{"formula": "SrAg2PbS4", "sg": "I-42m", "case": "-1.5% uniaxial strain along [100]", "xc": "PET-MAD-S 1.6 (machine-learned potential)", "minimum optical phonon frequency ω_min at the Γ point (imaginary modes negative) [1/cm]": 51.48}
{"formula": "SrRuO3(100)/SiC(110) [F-43m]", "xc": "r2SCAN+rVV10", "shortest interatomic distance across the interface [Å]": 1.63, "interface dipole [eV]": -0.67}
{"formula": "tin tetraborate (SnB4O7)", "sg": "No. 31", "xc": "DFT-r2SCAN", "remark": "signs depend on the cell's orientation", "lattice contribution to the linear electro-optic coefficient r33 [pm/V]": 6.51, "lattice contribution to the linear electro-optic coefficient r42 [pm/V]": 5.53, "lattice contribution to the linear electro-optic coefficient r13 [pm/V]": 3.80, "lattice contribution to the linear electro-optic coefficient r51 [pm/V]": 1.83, "lattice contribution to the linear electro-optic coefficient r23 [pm/V]": 0.23}
{"formula": "MgTe2(100)/Cu2HgSiTe4(110)", "xc": "r2SCAN+rVV10", "work of interfacial separation [J/m^2]": 0.38, "shortest interatomic distance across the interface [Å]": 2.49, "interface dipole [eV]": -0.11}
{"formula": "AgAs2BiSe6", "case": "isolated sheet", "xc": "AM05", "remark": "doubtful", "electron affinity [eV]": 5.04}
{"formula": "Pt3ScSr2As4", "sg": "No. 115", "xc": "DFT-r2SCAN", "Sr-site V_zz [×10²¹ V/m²]": -0.61, "strontium electric field gradient (EFG) asymmetry parameter": 0.93, "Sr NQCC (absolute value) [MHz]": 4.47, "highest NQR transition frequency for Sr [MHz]": 0.690, "Sc-site V_zz [×10²¹ V/m²]": 1.68, "scandium electric field gradient (EFG) asymmetry parameter": 0.00}
{"formula": "PtSr2As2", "sg": "No. 71", "xc": "DFT-r2SCAN", "formation energy [eV atom⁻¹]": -1.18}
{"formula": "AlFe2", "sg": "No. 141", "case": "(001) surface, film thickness 5.6 Å", "xc": "DFT-PBEsol", "work function Φ [eV]": 4.46}
{"formula": "tungsten triselenide (WSe3)", "sg": "No. 221", "case": "(001)-plane biaxial strain: +2.4%, cell clamped out of plane", "xc": "GFN1-xTB (tight binding)", "E_strain [meV per atom]": 21.29, "average in-plane normal stress (+ tensile, − compressive) [GPa]": 4.462}
{"formula": "Rb3SiPo3", "sg": "No. 12", "xc": "r2SCAN+rVV10", "shortest Si–Si distance [Å]": 2.42, "nearest-neighbour bond length d(Si–Po) [Å]": 2.63, "nearest-neighbour bond length d(Rb–Po) [Å]": 3.64}
{"formula": "YAg(100)/RuS2(100)", "xc": "r2SCAN+rVV10", "shortest interatomic distance across the interface [Å]": 2.56, "interface dipole [eV]": -1.07}
{"formula": "Ba5Sc2NbO9Br2", "sg": "P4mm", "xc": "r2SCAN+rVV10", "rigidity modulus [GPa]": 40, "elastic modulus (E) [GPa]": 102}
{"formula": "PtBaSi", "sg": "No. 198", "xc": "DFT-r2SCAN", "D(E_F) [per eV per atom]": 0.21}
{"formula": "inverse spinel zinc orthostannate", "sg": "No. 74", "case": "Sb dopant on a Sn site", "xc": "r2SCAN with HSE06 band edges", "ε(+1/0) − E_v [eV]": 2.79, "E_c − ε(+1/0) [eV]": 0.03}
{"formula": "AgBaSeF", "sg": "No. 129", "case": "Ag vacancy defect", "xc": "DFT-HSE06", "ε(0/-1) − E_v [eV]": 0.07, "E_c − ε(0/-1) [eV]": 2.19}
{"formula": "LiNbO3-type PbZnO3", "sg": "R3c", "case": "at 300 K", "xc": "DFT-r2SCAN", "frequency at which the normalised accumulated lattice thermal conductivity for 100 nm crystallites reaches 50% [1/cm]": 66, "frequency at which the normalised accumulated lattice thermal conductivity for 100 nm crystallites reaches 90% [1/cm]": 253}
{"formula": "rhombohedral bismuth triiodide", "case": "electrons in the conduction band", "xc": "r2SCAN + spin-orbit coupling", "thermopower at 900 K for a doping level of 1e+18 cm⁻³ [μV K⁻¹]": -654, "thermopower at 900 K for a doping level of 1e+19 cm⁻³ [μV K⁻¹]": -456, "thermopower at 900 K for a doping level of 1e+20 cm⁻³ [μV K⁻¹]": -260, "thermopower at 900 K for a doping level of 1e+21 cm⁻³ [μV K⁻¹]": -77}
{"formula": "ordered AlSb0.5As0.5", "sg": "No. 123", "case": "uniaxial strain ∥ [110]: +2.4%, transverse dimensions constant", "xc": "DFT-HSE06", "remark": "doubtful", "E_strain [meV per atom]": 5.870}
{"formula": "antifluorite magnesium silicide", "xc": "r2SCAN + spin-orbit coupling", "remark": "The undoped crystal's own electrons and holes change the coefficient by 10 μV/K or more up to 10¹⁹ per cm³ at 600 K and up to 10¹⁹ at 900 K, and the second set's often at heavier doping and lower temperature too. Those values, of which some even have their sign reversed, hang on the gap, and on giving electrons and holes the same relaxation time. r2SCAN usually makes a gap too narrow. HSE06 gives these bands a gap of 0.55 eV", "undoped conductivity σ divided by scattering time τ at 300 K [×10¹⁸ per Ω m s]": 0.00092, "undoped conductivity σ divided by scattering time τ at 600 K [×10¹⁸ per Ω m s]": 0.18, "undoped conductivity σ divided by scattering time τ at 900 K [×10¹⁸ per Ω m s]": 1.4}
{"formula": "HgCu2SiSe4", "sg": "No. 31", "case": "electrons in the conduction band", "xc": "r2SCAN + spin-orbit coupling", "remark": "The undoped crystal's own electrons and holes change the coefficient by 10 μV/K or more up to 10¹⁸ per cm³ at 600 K and up to 10¹⁹ at 900 K, and the second set's often at heavier doping and lower temperature too. Those values hang on the gap, and on giving electrons and holes the same relaxation time. r2SCAN usually makes a gap too narrow. HSE06 gives these bands a gap of 1.01 eV", "thermopower at 600 K for a doping level of 1e+18 cm⁻³ [μV K⁻¹]": -220, "thermopower at 600 K for a doping level of 1e+19 cm⁻³ [μV K⁻¹]": -125, "thermopower at 600 K for a doping level of 1e+20 cm⁻³ [μV K⁻¹]": -56}
{"formula": "TaPt9Ga2", "sg": "P4/mmm", "xc": "DFT-r2SCAN", "formation energy [eV atom⁻¹]": -0.60}
{"formula": "Ti4ScN6", "sg": "No. 12", "xc": "DFT-r2SCAN", "cell volume per atom [A^3/atom]": 10.4}
{"formula": "Al6Fe", "sg": "No. 63", "case": "Si dopant on an Al site (site 1 of 3), 1 in every 24 substituted", "xc": "DFT-HSE06", "mean density of states in a window of roughly ±0.4 eV centred on E_F [states/eV per atom]": 0.243}
{"formula": "Pu3InCs2O12", "sg": "No. 166", "xc": "DFT-HSE06", "calculated E_gap [eV]": 2.07}